* Ga$_{2}$Rh$_{2}$CaLi$_{2}$ (R$\bar{3}$m): r2SCAN+rVV10 volume of the conventional unit cell (hexagonal axes, Z = 3) 359.1 Å³
* Hf2SnZrSe8 (P3m1): r2SCAN+rVV10 conventional cell volume 307.3 Å³, number of formula units Z 1
* cubic rubidium hexabromotellurate: DFT (PBEsol) cell volume V 1230 Å³, number of atoms in the cell 36
* zirconium dioxide (P4$_{2}$/nmc): DFT (PBE) conventional cell volume (6 atoms) 69.63 Å³
* VCo$_{2}$Si$_{3}$ (P$\bar{4}$m2): DFT (PBEsol) unit cell volume (6 atoms) 76.72 Å³
* wurtzite CoO (P63mc): r2SCAN meta-GGA cell volume V 46.08 Å³, number of formula units Z 2
* InGa3NSb3 (P3m1): HISS volume of the conventional unit cell (8 atoms) 202.0 Å³
* Al$_{3}$CuLiNiZr$_{3}$ (P$\bar{6}$2c): vdW-DF2 conventional cell volume (Z = 2) 314.0 Å³
* TiAlKO$_{4}$ (P6$_{3}$): r2SCAN meta-GGA volume of the conventional unit cell (42 atoms) 680.0 Å³
* ScTaIn2 (Cmmm): DFT (PBEsol) volume of the conventional unit cell 159.5 Å³, number of atoms in the cell 8
* TiLi$_{2}$GeO$_{5}$ (P4/nmm): r2SCAN+D4 unit cell volume 191.5 Å³, number of atoms in the cell 18
* BeCdSn2P4 (I-4): r2SCAN meta-GGA unit cell volume 360.8 Å³, number of formula units Z 2, volume per atom 22.55 Å³
* CoBa$_{2}$SbO$_{6}$ (C2/m): r2SCAN meta-GGA volume of the conventional unit cell 553.2 Å³, number of atoms in the cell 40, volume per atom 13.83 Å³
* SnSi7 (Pm): DFT (PBE) unit cell volume 176.7 Å³, number of atoms in the cell 8
* Si$_{2}$CGe (Cm): DFT (PBEsol) conventional cell volume (8 atoms) 128.5 Å³, volume per atom 16.06 Å³
* LaIr3 (R-3m): PET-MAD (a learned potential that was trained on r2SCAN), at its own relaxed structure and not DFT's unit-cell volume (hexagonal axes, Z = 9) 672.1 Å³, volume per atom 18.67 Å³
* CaNi4O8 (R-3m): r2SCAN+U unit cell volume (hexagonal axes) 464.9 Å³, number of formula units Z 3, volume per atom 11.92 Å³
* BiIn$_{6}$Ba$_{2}$Sb (Amm2): r2SCAN meta-GGA conventional cell volume (Z = 2) 653.1 Å³
* In$_{5}$Sr (P6/mmm): PET-MAD-S 1.6 (machine-learned potential) unit cell volume 164.0 Å³, number of atoms in the cell 6, volume per atom 27.34 Å³
* filled skutterudite Os$_{4}$ThP$_{12}$: r2SCAN meta-GGA cell volume V (34 atoms) 531.8 Å³, volume per atom 15.64 Å³
* Cu$_{2}$MoZr$_{5}$ (I4/mmm): MACE-MPA-0 (machine-learned potential) conventional cell volume 306.0 Å³, number of formula units Z 2
* Al$_{3}$Ir$_{8}$Mg$_{4}$Si (Pm$\bar{3}$m): DFT (PBEsol) unit cell volume 218.7 Å³, number of formula units Z 1
* BaTb2NiO5 (Immm): r2SCAN meta-GGA unit cell volume (18 atoms) 247.1 Å³, volume per atom 13.73 Å³
* In$_{4}$PtIrBa$_{2}$ (Amm2): DFT (PBEsol) conventional cell volume (Z = 2) 409.4 Å³
* strontium germanate (R32): MACE-MPA-0 (machine-learned potential) cell volume (hexagonal axes) 398.2 Å³, number of formula units Z 6
* Mo$_{2}$Ge (P4/nmm): r2SCAN meta-GGA cell volume V 93.76 Å³, number of atoms in the cell 6
* spinel magnesium indium sulfide: r2SCAN+rVV10 cell volume 1247 Å³, number of formula units Z 8
* ordered Cd$_{0.5}$Hg$_{0.5}$S$_{0.75}$Te$_{0.25}$ (Pm): DFT (PBEsol) volume of the conventional unit cell 217.3 Å³, number of atoms in the cell 8
* BeHgCdTe$_{3}$ (P3m1): PBE+D3(BJ) volume of the unit cell 181.8 Å³, number of atoms in the cell 6, volume per atom 30.31 Å³
* Ga$_{2}$S$_{2}$Te (I4$_{1}$md): r2SCAN meta-GGA volume of the unit cell (Z = 4) 519.7 Å³
* Ga4NAs3 (P3m1): PBE+D4 unit cell volume 159.9 Å³, number of formula units Z 1
* CoSCl (R3m): r2SCAN+rVV10 cell volume (hexagonal axes, 9 atoms) 156.4 Å³